First-principles data

## TaW$_{2}$SiGe (Pmc2$_{1}$)
PET-MAD-S 1.6 (machine-learned potential) results
lowest optical-branch frequency at the BZ center (negative for an imaginary mode): -35.38 cm^-1

## Y$_{6}$InAs$_{2}$Se$_{3}$ (C2/m)
r2SCAN+rVV10 results
centroid of the occupied As 4s PDOS (E$_{F}$ = 0): -11.31 eV
As 4p orbital occupancy per atom: 3.9
centroid of the occupied As 4p PDOS (E$_{F}$ = 0): -3.19 eV
Se 4p orbital occupancy per atom: 4.6
centroid of the occupied Se 4p PDOS (E$_{F}$ = 0): -4.75 eV

## Ag$_{3}$PTe$_{4}$ (Pmn2$_{1}$)
r2SCAN+SOC results
remark: The undoped crystal's own electrons and holes change the coefficient by 10 μV/K or more up to 10¹⁸ per cm³ at 300 K, up to 10¹⁹ at 600 K and up to 10²⁰ at 900 K, and the second set's often at heavier doping and lower temperature too. Those values hang on the gap, and on giving electrons and holes the same relaxation time. r2SCAN usually makes a gap too narrow. HSE06 gives these bands a gap of 0.52 eV
electrical conductivity per relaxation time σ/τ of the undoped material at 600 K: 0.73 ×10¹⁸ per Ω m s
electrical conductivity per relaxation time σ/τ of the undoped material at 900 K: 2.2 ×10¹⁸ per Ω m s

## C$_{14}$H$_{13}$N$_{3}$O$_{4}$S$_{2}$ (P$\bar{1}$)
r2SCAN+rVV10 results
m$_{e}$*: 3.60 m_e

## Zr$_{2}$CoSi$_{2}$ (C2/m)
r²SCAN results
logarithmic volume derivative of the magnetic moment: 2.42
inverse volume compressibility: 160 GPa

## CaSc2 (P4/nmm)
r²SCAN results
width of the photon-energy range with hyperbolic dispersion: 0.00 eV
average interband ε₂ between 800 and 2500 nm: 39

## PaS$_{2}$I (Pmmn), at 600 K
r2SCAN+rVV10 results
median group velocity of heat-carrying phonons along the direction of lowest thermal conductivity: 0.89 km s⁻¹
median phonon lifetime (heat-carrying modes, minimum-κ direction): 12 ps

## BaPd$_{3}$Ga$_{2}$ (P6/mmm)
r²SCAN results
V/N: 19.2 Å^3/atom

## Y$_{2}$S$_{6}$O$_{21}$ (P$\bar{1}$)
r²SCAN results
energy above the convex hull: 0.0 meV atom⁻¹
cohesive energy (E$_{coh}$): 4.82 eV per atom
crystal density: 3.11 g/cm3

## calcium ferrite-type MgAl2O4 (Pnma)
r²SCAN results
total magnetic moment per atom: 0.00 Bohr magnetons per atom

## Mg$_{2}$Si$_{2}$As$_{3}$P (C2)
r2SCAN+SOC results
intrinsic thermopower along the most conductive direction at 900 K: -288 μV K⁻¹
intrinsic thermopower along the second most conductive direction at 900 K: -375 μV K⁻¹
undoped Seebeck coefficient along the third-best conducting direction at 900 K: -395 μV K⁻¹

## La$_{2}$Ni$_{4}$AlGe$_{3}$ (P$\bar{4}$m2)
r²SCAN results
V/N: 17.1 Å^3/atom

## La$_{3}$ZnIn$_{2}$ (P4/mmm)
r²SCAN results
remark: without LO-TO splitting
highest-frequency Γ mode without LO–TO splitting: 114 cm^-1

## HfRu$_{2}$In (P4/mmm)
PET-OMat-S (machine-learned potential) results
compression modulus: 181 GPa

## IrNiCu$_{5}$ (Cm)
PET-OMat-S (machine-learned potential) results
heat of formation: 0.07 eV per atom

## Li3BN2 (P21/c), electrons
r2SCAN+SOC results
Seebeck coefficient (1e+18 cm⁻³ doping, 300 K): -505 μV K⁻¹
Seebeck coefficient (1e+19 cm⁻³ doping, 300 K): -313 μV K⁻¹
Seebeck coefficient (1e+20 cm⁻³ doping, 300 K): -147 μV K⁻¹
Seebeck coefficient (1e+21 cm⁻³ doping, 300 K): -38 μV K⁻¹

## SrLu2Se4 (Pnma)
r2SCAN+rVV10 results
energy above the convex hull: 0.0 meV atom⁻¹
cohesive energy (E$_{coh}$): 5.35 eV per atom
crystal density: 6.80 g/cm3
observed: density 6.74 g/cm³ (CaFe2O4 type, X-ray density)

## PdSeS (P2$_{1}$2$_{1}$2$_{1}$), temperature: 300
r2SCAN+rVV10 results
c-axis lattice thermal conductivity at 300 K from the Boltzmann transport equation with r2SCAN: 2.00 W m-1 K-1

## BaSrSn$_{2}$N$_{4}$ (I$\bar{4}$), +1% uniaxial strain along [110]
r²SCAN results
lowest optical-branch frequency at the BZ center (negative for an imaginary mode): 104.9 cm^-1
direction-averaged optical dielectric constant: 6.073
direction-averaged n(0): 2.464

## boron nitride (F$\bar{4}$3m), C incorporated on the B sublattice
PBE0 results
(+/-) charge transition level above the VBM: 5.53 eV

## SnGeS$_{2}$ (Pmn2$_{1}$)
r2SCAN+rVV10 results
minimum germanium–sulfur bond distance d$_{min}$: 2.43 Å
minimum tin–sulfur bond distance d$_{min}$: 2.61 Å

## Zn2PtO4 (P4322)
r²SCAN results
electron Fröhlich parameter α$_{e}$: 1.61
electron polaron stabilization energy: 86 meV
electron effective mass including polaronic renormalisation: 1.5 m_e
Fröhlich coupling constant α for holes: 2.85
hole-polaron binding energy E$_{b}$: 156 meV
averaged LO-phonon energy E$_{LO}$: 53 meV

## Ca3Al3NbSi2O14 (P321), Nb vacancy
HSE06 results
(3+/2+) charge transition level above the VBM: 0.93 eV
(3+/2+) charge transition level below the CBM: 4.66 eV
acceptor ionization energy (0/-): 1.80 eV
(0/-) charge transition level below the CBM: 3.79 eV

## In2B3Se3 (P-1), (101) surface
r²SCAN results
surface energy σ: 0.18 J/m2